[r²SCAN] WMo5Rh6 (space group Cmmm): imaginary part of the interband dielectric function at 0.5 eV = 23, imaginary part of the interband dielectric function at 0.75 eV = 28, imaginary part of the interband dielectric function at 1 eV = 38, imaginary part of the interband dielectric function at 1.25 eV = 49, imaginary part of the interband dielectric function at 1.5 eV = 54, imaginary part of the interband dielectric function at 2 eV = 41
[r²SCAN] intermetallic Hf3Zr3NiBi2 (space group P-62m): interband ε_2 averaged over 800–2500 nm = 29
[r²SCAN] ordered In0.75Ga0.25P (space group P-43m): magnetization M = 0.0 μB per atom
[r²SCAN] magnesium gold antimonide (MgAuSb) (space group F-43m): Fermi-level density of states g(E_F) in the presence of SOC = 0.13 per eV per atom
[HSE06] indium bismuth vanadium oxide (InBiV2O8) (space group I-4): theoretical E_g (direct) = 3.639 eV, reciprocal of the direction-averaged inverse hole effective mass = 2.897 m_e
[PBE0] cesium lithium magnesium sulfide (CsLiMgS2) (space group I-4m2): theoretical bandgap energy = 5.1 eV
[r2SCAN with HSE06's shift] glassy Si40Ge7Te53 (remark: a learned potential made the glass; this method failed a lab check: Tauc gap, between like materials): theoretical Tauc gap = 1.098 eV
[r2SCAN+U] lutetium iron garnet (Lu3Fe5O12), (1 0 0) surface plane (remark: may be polar): surface energy per unit area = 1.8 J/m²